DFT results

formula & symmetry & theory & energy of formation [eV per atom] \\
\hline
CsUO$_{3}$Cl & #11 & PBE & -2.71 \\